{"formula": "Sr2CuNpO6", "sg": "C2/m, no. 12", "xc": "r2SCAN", "volume per atom [A^3/atom]": 13.8}
{"formula": "Ba2Pd", "sg": "I4/mmm, no. 139", "xc": "AM05", "min. optical phonon freq. at Γ (imag. as negative) [cm⁻¹]": 33.67}
{"formula": "K2ThBr8", "sg": "C2/m, no. 12", "xc": "r2SCAN+rVV10", "hole effective mass along the b axis [mₑ]": 0.78, "m* of holes at 10° from the c-axis [mₑ]": 3.6, "hole effective mass at 10 degrees from the direction perpendicular to the bc plane [mₑ]": 14}
{"formula": "Sc2RuAl3", "sg": "P63/mmc, no. 194", "case": "neutral Ru-site vacancy (V_Ru), Ru-rich", "xc": "r2SCAN", "formation energy E_f [eV]": 3.23}
{"formula": "K3HgI3", "sg": "R-3, no. 148", "xc": "r2SCAN+rVV10", "energy above hull (E_hull) [meV/atom]": 114, "crystal binding energy relative to isolated atoms [eV/atom]": 2.46, "ρ [g cm⁻³]": 3.56, "E_form (SOC) [eV/atom]": -1.314}
{"formula": "Rb2Hg2SnTe4", "sg": "C2/m, no. 12", "case": "Hg antisite on the Sn site (Hg_Sn), in the growth that favours it most", "xc": "r2SCAN+rVV10 with HSE06 band edges", "formation energy at the VBM for charge state +2 [eV]": 0.70, "formation energy at the VBM for charge state +1 [eV]": 0.75, "formation energy at the VBM for charge state 0 [eV]": 0.24, "formation energy at the VBM for charge state -2 [eV]": 2.44}
{"formula": "NaGdPo2", "sg": "R-3m, no. 166", "xc": "r2SCAN+rVV10", "energy above hull (E_hull) [meV/atom]": 0.0, "crystal binding energy relative to isolated atoms [eV/atom]": 3.85, "ρ [g cm⁻³]": 7.34, "E_form (SOC) [eV/atom]": -1.168}
{"formula": "BiAtBr4", "sg": "C2/c, no. 15", "xc": "r2SCAN+rVV10", "volume per atom [A^3/atom]": 39.5}
{"formula": "Na2Ir(OH)6", "sg": "P-1", "xc": "r2SCAN+rVV10", "C44 [GPa]": 26.1, "C55 [GPa]": 19.9, "C66 [GPa]": 21.8, "C14 [GPa]": 0.6, "C15 [GPa]": 3.3, "C16 [GPa]": -0.5}
{"formula": "ordered Mg0.75Zn0.25O", "sg": "P-6m2, no. 187", "xc": "r2SCAN", "E_form [eV/atom]": -2.58}
{"formula": "Ca6PdO8", "sg": "Fm-3m, no. 225", "case": "at 300 K", "xc": "r2SCAN", "3rd-order/2nd-order force ratio in percent for thermal displacements with classical statistics": 16, "percentage of the inverse lifetime of heat-carrying phonons due to four-phonon collisions": 4, "tunnelling contribution as a percentage of thermal conductivity": 4}
{"formula": "ZrGeSeS3", "sg": "Cmc21, no. 36", "case": "at 600 K", "xc": "r2SCAN+rVV10", "phonon frequency at 50% of cumulative κ_lat (grain size 100 nm) [cm⁻¹]": 68, "phonon frequency at 90% of cumulative κ_lat (grain size 100 nm) [cm⁻¹]": 150}